Simulation summary

Calculations on Ru migration by the interstitial mechanism in In2O3 (bixbyite, charge +2) with RPA+ on HSE06's orbitals (remark: At the highest saddle the closed shell isn't the lowest electronic state; If the spin changes on the way, to 2 unpaired electrons, the barrier in r2SCAN could be as low as 2.16 eV; this method missed its lab check) yield an activation energy for 3D migration of 2.98 eV.
With r²SCAN, we obtain for O$_{\mathrm{i}}$ migration in 4H-SiC (2- charge state) a migration barrier in the (0 0 1) plane of 2.98 eV and a migration barrier ΔE$_{m}$ in all three dimensions (upper limit) of 3.20 eV.
With RPA+ on r2SCAN's orbitals, we obtain for F$_{\mathrm{i}}$ migration in tetragonal SnO (1- charge state) (remark: this method missed its lab check) a migration barrier in the (0 0 1) plane of 0.15 eV.